Simulation summary

Ca2Zr3O8 (#12), O_{i} defect
functional: HSE06
remark: further charges may be stable
transition level above valence band (+2/+1): 1.14 eV
transition level below conduction band (+2/+1): 4.25 eV
transition level above valence band (+1/0): 1.17 eV
transition level below conduction band (+1/0): 4.22 eV
transition level above valence band (0/-2): 3.06 eV
transition level below conduction band (0/-2): 2.34 eV

AuInTe2 (#1), +1.6% equibiaxial strain in (001)
functional: PBEsol
calculated band gap: 0.5 eV

ZnFe2O4(100) on top of KZnF3(100)
functional: r2SCAN+rVV10
work of separation: 1.64 J/m²
shortest distance across: 1.85 Å
interface dipole: 1.68 eV

GeSiCSn (#24), uniaxial strain ∥ [010]: +2%
functional: WC
calculated band gap: 0.4 eV

Ta2MnFeIr2Zn2 (#115)
functional: r2SCAN + spin-orbit coupling
orbital moments (spins along c, Ta): 0.000 μB
orbital moments (spins along a, Fe): 0.064 μB

Nb2InC MAX phase (P63/mmc)
functional: r2SCAN
net magnetic moment: 0.0 μB/atom

Ga3AlN4 (#215), conduction electrons
functional: r2SCAN + spin-orbit coupling
Seebeck coefficient at 900 K (doping 1e+18 per cm³): -448 μV/K
Seebeck coefficient at 900 K (doping 1e+19 per cm³): -254 μV/K
Seebeck coefficient at 900 K (doping 1e+20 per cm³): -97 μV/K

Ca3GeO4Cl2 (#62)
functional: r2SCAN
energy above hull: 4 meV/atom
cohesive energy: 5.19 eV/atom
density: 3.16 g/cm³

NaAu(IO3)4 (#1)
functional: r2SCAN
distance to the next valence band: 0.02 eV

Ni3FeTe4 (P-43m)
functional: HSE06
calculated band gap: 0.0 eV

LaGeP2 (#2)
functional: r2SCAN+rVV10
volume: 22 Å³/atom

P63/mmc Tm(10-10) on F-43m ZnS(110), fit 2
functional: r2SCAN+rVV10
remark: this method failed a lab check: work of separation
work of separation: 2.09 J/m²